Simulation summary

Formula	Method	Result
hexagonal Pm(0001) on a hexagonal BeO(11-20) substrate	r²SCAN+rVV10	shortest interatomic distance across the interface 2.39 Å; interfacial dipole energy 0.206 eV
cubic YIr2(111) on a hexagonal LiO(0001) substrate	r²SCAN+rVV10	shortest interatomic distance across the interface 2.11 Å; interfacial dipole energy 2.29 eV
hexagonal Zr(10-11) on a rhombohedral NaRhO2(10-14) substrate, coincidence cell 3	r²SCAN+rVV10	shortest interatomic distance across the interface 2.08 Å; interfacial dipole energy 1.14 eV
L12 ScRh3(111) on a hexagonal AgCoO2(0001) substrate	r²SCAN+rVV10	shortest interatomic distance across the interface 2.68 Å; interfacial dipole energy 0.311 eV
P63/mmc Tm(0001) on P-4m2 InGaAs2(100) [zincblende (110)]	r²SCAN+rVV10	shortest interatomic distance across the interface 2.71 Å; interfacial dipole energy -0.711 eV
delafossite PtCoO2(0001) on a sillenite-type Bi12SiO20(100) substrate	r²SCAN+rVV10	shortest interatomic distance across the interface 1.99 Å
Ima2 Ba2In2O5(100) on F-43m GaSb(100)	r²SCAN+rVV10	shortest interatomic distance across the interface 1.81 Å
tetragonal Sn(110) on a cubic ZnS(110) substrate	r²SCAN+rVV10	shortest interatomic distance across the interface 2.59 Å; interfacial dipole energy -0.580 eV
cubic LaS(100) on a cubic CdS(100) substrate	r²SCAN+rVV10	shortest interatomic distance across the interface 2.77 Å; interfacial dipole energy -4.51 eV
hexagonal Co(0001) on a trigonal MgCl2(0001) substrate	r²SCAN+rVV10	shortest interatomic distance across the interface 3.20 Å; interfacial dipole energy 0.880 eV
cubic LuRh2(100) on a cubic LiCl(100) substrate	r²SCAN+rVV10	shortest interatomic distance across the interface 2.46 Å; interfacial dipole energy 1.65 eV
hexagonal Cr2AlC(0001) on a tetragonal TeO2(100) substrate	r²SCAN+rVV10	shortest interatomic distance across the interface 1.63 Å; interfacial dipole energy 0.212 eV
H-phase Ti2AlN(0001) on a hexagonal LiO(0001) substrate	r²SCAN+rVV10	shortest interatomic distance across the interface 2.01 Å; interfacial dipole energy 1.99 eV
face-centered cubic Pt(110) on a trigonal CaI2(0001) substrate	r²SCAN+rVV10	shortest interatomic distance across the interface 2.63 Å; interfacial dipole energy 1.15 eV
Fm-3m Pt(110) on Pa-3 SrN2O6(110), fit 2	r²SCAN+rVV10	shortest interatomic distance across the interface 2.11 Å; interfacial dipole energy 0.468 eV
tetragonal Y2BiO2(001) on a cubic Si(100) substrate	r²SCAN+rVV10	shortest interatomic distance across the interface 3.38 Å; interfacial dipole energy -1.25 eV